Ca2ZrTiN4 in P2/m was studied in DFT (r2SCAN), where its modulus of rigidity (G) equals 137 GPa, its Young modulus equals 329 GPa, its Poisson ratio equals 0.20, its ρ_calc equals 4.60 g/cc, its bulk modulus (K) equals 182 GPa and its AU equals 0.04.

Within DFT (r2SCAN), GaNTiV in P6_3mc, no. 186 is found to have a modulus of rigidity (G) of 124 GPa and a Young modulus of 298 GPa.

gold(I,III) chloride in P-1, no. 2 was studied in r²SCAN+rVV10, where its modulus of rigidity (G) equals 5.1 GPa, its Young modulus equals 14.2 GPa, its Poisson ratio equals 0.38, its ρ_calc equals 6.00 g/cc, its bulk modulus (K) equals 18.0 GPa and its AU equals 5.9. Experiment gives AuCl2 (phase not stated) a density of 5.1 g/cm³ (288 to 298 K).

Within r²SCAN+rVV10, C16H14CaN2O4 in C2/c, no. 15 is found to have a modulus of rigidity (G) of 6.2 GPa, a Young modulus of 16.6 GPa, a Poisson ratio of 0.35, a ρ_calc of 1.59 g/cc, a bulk modulus (K) of 16.7 GPa and an AU of 6.0.

AlGa8Mg2 in P4/mmm, no. 123 was studied in DFT (r2SCAN), where its modulus of rigidity (G) equals 15.8 GPa, its Young modulus equals 43.4 GPa, its Poisson ratio equals 0.38, its ρ_calc equals 5.26 g/cc, its bulk modulus (K) equals 59.4 GPa and its AU equals 0.95.

AgLa2PdSb4 in P-4m2, no. 115 was studied in r²SCAN+rVV10, where its modulus of rigidity (G) equals 28.8 GPa, its Young modulus equals 76.1 GPa, its Poisson ratio equals 0.32, its ρ_calc equals 7.87 g/cc, its bulk modulus (K) equals 71.1 GPa and its AU equals 0.50.

BCaCoH in P4/nmm, no. 129 was studied in DFT (r2SCAN), where its modulus of rigidity (G) equals 64 GPa and its Young modulus equals 156 GPa.

Within DFT (r2SCAN), BaAgAu4Sn2 in R-3m is found to have a modulus of rigidity (G) of 15.6 GPa, a Young modulus of 43.2 GPa, a Poisson ratio of 0.39, a ρ_calc of 11.1 g/cc, a bulk modulus (K) of 62.3 GPa and an AU of 3.9.